rutile NiF2 in P42/mnm / r²SCAN+U / electric field gradient (EFG) Vzz at nickel nuclei: -0.97 ×10²¹ V/m² / Ni-site field-gradient asymmetry parameter: 0.02 / Ni quadrupolar coupling magnitude: 3.82 MHz / highest-frequency Ni NQR line: 1.91 MHz / electric field gradient (EFG) Vzz at fluorine nuclei: -9.45 ×10²¹ V/m² / F-site field-gradient asymmetry parameter: 0.40
Rh2PdZn4 in I4/mmm / r²SCAN / optical absorption per unit volume of a small spherical particle in water between 400 and 700 nm: 19 μm²/μm³ / optical absorption per unit volume of a small spherical particle in water between 700 and 1350 nm: 4.6 μm²/μm³
Ba2ThF8 in I4/mmm / HSE / calculated band-gap energy: 8.83 eV
Ga1 In3 S1 Se3 in Cm / HSE06+D3(BJ) / calculated smallest valence-to-conduction band gap at the same k-point: 1.353 eV
Li4 O6 Tc1 Ti1 in C2 / r²SCAN / largest magnetic moment from the spin density integrated over an atomic sphere: 1.68 μ_B
Nb2 Ta2 W3 in R-3m / PET-MAD-S 1.6 (machine-learned potential) / bulk modulus K: 171 GPa
Pt1 S1 Se1 in C2/m, sheet, 4-layer slab / HSE12 / surface IP: 5.79 eV
F4 Np1 O2 Tl2 in C2/m / r²SCAN+U / μ_0M_s: 0.073 T
Fe4Pd15Sb in P4/mmm / r²SCAN / number of electrons in occupied 3d states per Fe atom: 6.3 / occupied Fe 3d band centre relative to EF: -4.18 eV / number of electrons in occupied 4d states per Pd atom: 9.3 / occupied Pd 4d band centre relative to EF: -2.98 eV / number of electrons in occupied 5s states per Sb atom: 1.6 / occupied Sb 5s band centre relative to EF: -9.97 eV
Ga4 Mn1 Rh2 in P4/mmm / GGA-PBEsol / Debye temperature from elastic wave velocities: 339.2 K
Co1 Fe1 Mn6 in P4/mmm / r²SCAN + spin-orbit coupling / magnetocrystalline anisotropy constant: 0.86 MJ/m³ / MAE: 0.068 meV per magnetic atom / anisotropy field Ba: 2.1 T / magnetic hardness parameter √(K/(μ₀M_s²)): 1.03 / upper bound on (BH)_max: 202 kJ/m³ / magnetic polarization J (spin only): 1.01 T
non-crystalline Ti–La–Al–O (20.5 at.% Ti, 11.1 at.% La, 4.3 at.% Al and 64.1 at.% O) / r²SCAN+rVV10 (remark: a learned potential made the glass) / mass density ρm: 4.75 g/cc